Simulation summary

crystal & symmetry & method & result & experiment \\
\hline
VMoIrPt & Pmmm & r2SCAN & modulus of rigidity 170 GPa; E-modulus 429 GPa; Poisson's ratio 0.26; ρ$_{calc}$ 15.4 g/cm3; bulk modulus 299 GPa; universal elastic anisotropy index 0.71 & - \\
NiIrO4 & Cmmm & r²SCAN+U & modulus of rigidity 87 GPa; E-modulus 227 GPa & - \\
La2YCuTe5 & Cmc21 & r²SCAN+rVV10 & modulus of rigidity 29.2 GPa; E-modulus 74.6 GPa; Poisson's ratio 0.27; ρ$_{calc}$ 6.55 g/cm3; bulk modulus 54.8 GPa; universal elastic anisotropy index 0.23 & - \\
LaZrS$_{3}$ & Cmcm & r2SCAN & modulus of rigidity 44.7 GPa; E-modulus 115 GPa; Poisson's ratio 0.29; ρ$_{calc}$ 4.87 g/cm3; bulk modulus 90.0 GPa; universal elastic anisotropy index 0.62 & - \\
RbHoO$_{2}$ & R$\bar{3}$m & r2SCAN & modulus of rigidity 54.3 GPa; E-modulus 136 GPa; Poisson's ratio 0.25; ρ$_{calc}$ 6.98 g/cm3; bulk modulus 90.5 GPa; universal elastic anisotropy index 0.81 & - \\
Be$_{4}$Te$_{3}$Se & P$\bar{4}$m2 & r²SCAN+rVV10 & modulus of rigidity 46 GPa; E-modulus 111 GPa & - \\
HfAsTe & Immm & r2SCAN & modulus of rigidity 50 GPa; E-modulus 122 GPa & - \\
MgRh2Zn3Si2 & P3m1 & r2SCAN & modulus of rigidity 69.0 GPa; E-modulus 177 GPa; Poisson's ratio 0.28; ρ$_{calc}$ 6.73 g/cm3; bulk modulus 130 GPa; universal elastic anisotropy index 0.37 & - \\
TiTa$_{2}$W$_{2}$B$_{4}$C$_{3}$ & P$\bar{6}$m2 & r2SCAN & modulus of rigidity 264.8 GPa; E-modulus 626 GPa & - \\
Bi2FeO6 & P42/mnm & r²SCAN+U & modulus of rigidity 63.6 GPa; E-modulus 168 GPa; Poisson's ratio 0.32; ρ$_{calc}$ 8.03 g/cm3; bulk modulus 153 GPa; universal elastic anisotropy index 1.1 & - \\
Li$_{7}$GaNb$_{2}$O$_{10}$ & P$\bar{1}$ & r2SCAN & modulus of rigidity 71 GPa; E-modulus 175 GPa & - \\
La2MnCo3As4 & P-4m2 & r2SCAN & modulus of rigidity 61.2 GPa; E-modulus 152 GPa; Poisson's ratio 0.25; ρ$_{calc}$ 7.63 g/cm3; bulk modulus 99.6 GPa; universal elastic anisotropy index 0.12 & - \\
CsGd$_{2}$CuTe$_{4}$ & C2/m & r2SCAN & modulus of rigidity 17 GPa; E-modulus 43 GPa & - \\
BiBO$_{3}$ & P2$_{1}$/c & r2SCAN & modulus of rigidity 33.3 GPa; E-modulus 84.8 GPa; Poisson's ratio 0.27; ρ$_{calc}$ 6.77 g/cm3; bulk modulus 60.8 GPa; universal elastic anisotropy index 2.0 & - \\
CrCo$_{2}$B$_{4}$ & Immm & r2SCAN & modulus of rigidity 187 GPa; E-modulus 464 GPa; Poisson's ratio 0.24; ρ$_{calc}$ 6.69 g/cm3; bulk modulus 295 GPa; universal elastic anisotropy index 0.07 & - \\
Fe$_{2}$Ti$_{2}$O$_{7}$ & C2/m & r²SCAN+U & modulus of rigidity 51 GPa; E-modulus 138 GPa & - \\
stannite Cu$_{2}$FeSnS$_{4}$ & - & r2SCAN & modulus of rigidity 29.4 GPa; E-modulus 78.2 GPa; Poisson's ratio 0.33; ρ$_{calc}$ 4.53 g/cm3; bulk modulus 76.3 GPa; universal elastic anisotropy index 1.1 & density = 4.4 g/cm³ (stannite, average for mineral) \\
BaAg4Al & P-6m2 & r2SCAN & modulus of rigidity 20.3 GPa; E-modulus 55.2 GPa; Poisson's ratio 0.36; ρ$_{calc}$ 7.34 g/cm3; bulk modulus 63.3 GPa; universal elastic anisotropy index 0.09 & - \\
PbCdUO$_{6}$ & P312 & r2SCAN & modulus of rigidity 58 GPa; E-modulus 154 GPa & - \\
Y4PtPSe2 & P2/m & r2SCAN & modulus of rigidity 39.5 GPa; E-modulus 101 GPa; Poisson's ratio 0.28; ρ$_{calc}$ 6.38 g/cm3; bulk modulus 77.7 GPa; universal elastic anisotropy index 0.71 & - \\
Mg(CH5N3)6(BH4)2 & R-3 & r²SCAN+rVV10 & modulus of rigidity 5 GPa; E-modulus 14 GPa & - \\
Sr9Co2Mn5O21 & C2/c & r²SCAN+U & modulus of rigidity 61.6 GPa; E-modulus 156 GPa; Poisson's ratio 0.27; ρ$_{calc}$ 5.27 g/cm3; bulk modulus 112 GPa; universal elastic anisotropy index 0.36 & - \\
Ba2SiSe2S2 & P21/m & r²SCAN+rVV10 & modulus of rigidity 16.0 GPa; E-modulus 41.2 GPa; Poisson's ratio 0.28; ρ$_{calc}$ 4.44 g/cm3; bulk modulus 30.4 GPa; universal elastic anisotropy index 2.1 & - \\
MnPt$_{2}$Sn$_{4}$ & R$\bar{3}$m & r2SCAN & modulus of rigidity 42.7 GPa; E-modulus 111 GPa; Poisson's ratio 0.30; ρ$_{calc}$ 10.1 g/cm3; bulk modulus 94.3 GPa; universal elastic anisotropy index 0.15 & - \\
TlV$_{3}$O$_{6}$(SeO$_{3}$)$_{2}$ & P6$_{3}$ & r²SCAN+rVV10 & modulus of rigidity 26.2 GPa; E-modulus 66.2 GPa; Poisson's ratio 0.26; ρ$_{calc}$ 4.82 g/cm3; bulk modulus 39.9 GPa; universal elastic anisotropy index 0.71 & - \\
KCo$_{3}$O$_{4}$ & P3$_{1}$21 & r²SCAN+U & modulus of rigidity 44 GPa; E-modulus 117 GPa & - \\
Ca2PdSn2 & C2/m & r2SCAN & modulus of rigidity 28.8 GPa; E-modulus 73.9 GPa; Poisson's ratio 0.29; ρ$_{calc}$ 5.46 g/cm3; bulk modulus 57.1 GPa; universal elastic anisotropy index 0.16 & - \\
BaSr5S6 & C2/m & r²SCAN+rVV10 & modulus of rigidity 33.8 GPa; E-modulus 83.6 GPa; Poisson's ratio 0.24; ρ$_{calc}$ 3.78 g/cm3; bulk modulus 52.7 GPa; universal elastic anisotropy index 0.64 & - \\
HfMo4C5 & R-3m & r2SCAN & modulus of rigidity 185 GPa; E-modulus 469 GPa & - \\
Ba$_{4}$RuCuZn$_{2}$ & P$\bar{6}$m2 & r²SCAN+rVV10 & modulus of rigidity 5.7 GPa; E-modulus 15.6 GPa; Poisson's ratio 0.37; ρ$_{calc}$ 4.87 g/cm3; bulk modulus 17.6 GPa; universal elastic anisotropy index 3.8 & - \\
Sc$_{2}$Au$_{4}$ZnIn & R$\bar{3}$m & r2SCAN & modulus of rigidity 24.8 GPa; E-modulus 69.5 GPa; Poisson's ratio 0.40; ρ$_{calc}$ 12 g/cm3; bulk modulus 117 GPa; universal elastic anisotropy index 2.7 & - \\
Sr$_{2}$Bi$_{2}$O$_{5}$ & P2$_{1}$/c & r2SCAN & modulus of rigidity 31.1 GPa; E-modulus 79.2 GPa; Poisson's ratio 0.27; ρ$_{calc}$ 7.24 g/cm3; bulk modulus 52.9 GPa; universal elastic anisotropy index 0.91 & Sr2Bi2O5 (phase not stated): density = 6.628 g/cm³ (from XRD lattice parameters) \\